Calculated properties

Calculations on a NiTe2 contact to 1L arsenene with r²SCAN+rVV10 yield a unrelaxed work of separation of 0.284 J/m², a spacing of 3.358 Å, a work function of the contact of 4.653 eV and a change of vacuum level on adding the sheet of -0.175 eV.
Calculations on monolayer ZrSe3 on Sb(01-12) with r²SCAN+rVV10 (remark: the sheet didn't stay whole) yield a unrelaxed work of separation of 0.420 J/m², a spacing of 3.35 Å and a work function of the contact of 4.357 eV.
With r²SCAN+rVV10, we obtain for a Ru(10-11) contact to 1L SnSe (remark: the sheet didn't stay whole) a unrelaxed work of separation of 3.434 J/m², a spacing of 2.057 Å, a work function of the contact of 5.052 eV and a change of vacuum level on adding the sheet of -0.510 eV.
Calculations on a TiTe2 contact to 1L HfS2 with r²SCAN+rVV10 yield a unrelaxed work of separation of 0.242 J/m², a spacing of 3.512 Å, a work function of the contact of 5.019 eV and a change of vacuum level on adding the sheet of 0.163 eV.
Calculations on an As(0001) contact to 1L SnS2 with r²SCAN+rVV10 yield a unrelaxed work of separation of 0.336 J/m², a spacing of 2.911 Å, a work function of the contact of 4.252 eV and a change of vacuum level on adding the sheet of 0.880 eV.
With r²SCAN+rVV10, we obtain for a Zr(0001) contact to 1L MoS2 a unrelaxed work of separation of 3.199 J/m², a spacing of 1.803 Å, a work function of the contact of 4.422 eV and a change of vacuum level on adding the sheet of 0.471 eV.
With r²SCAN+rVV10, we obtain for a RuO2(110) contact to 1L arsenene a unrelaxed work of separation of 1.482 J/m², a spacing of 1.444 Å, a work function of the contact of 5.472 eV and a change of vacuum level on adding the sheet of -1.202 eV.
Calculations on a Mg(0001) contact to 1L h-BN with r²SCAN+rVV10 yield a unrelaxed work of separation of 0.206 J/m², a spacing of 3.857 Å, a work function of the contact of 3.906 eV and a change of vacuum level on adding the sheet of -0.406 eV.
With r²SCAN+rVV10, we obtain for a TiN(110) contact to 1L WSi2N4 a unrelaxed work of separation of 0.671 J/m², a spacing of 2.68 Å, a work function of the contact of 3.08 eV and a change of vacuum level on adding the sheet of -0.164 eV.
Calculations on a Ga(010) contact to 1L MoTe2 with r²SCAN+rVV10 yield a unrelaxed work of separation of 0.623 J/m², a spacing of 2.72 Å, a work function of the contact of 4.85 eV and a change of vacuum level on adding the sheet of -0.686 eV.
With r²SCAN+rVV10, we obtain for a RuAl(110) contact to 1L PtSe2 (remark: the sheet didn't stay whole) a unrelaxed work of separation of 1.813 J/m², a spacing of 2.302 Å, a work function of the contact of 4.837 eV and a change of vacuum level on adding the sheet of 0.195 eV.
Calculations on an Ir(110) contact to 1L WSe2 with r²SCAN+rVV10 yield a unrelaxed work of separation of 1.31 J/m², a spacing of 2.37 Å and a work function of the contact of 4.98 eV.